Crystal	Space group	Method	Remark	Position of the strongest Raman peak above 50 cm⁻¹ [cm-1]
BaLa2O4	#62	r²SCAN	with a line 95% as strong at 342 cm⁻¹	321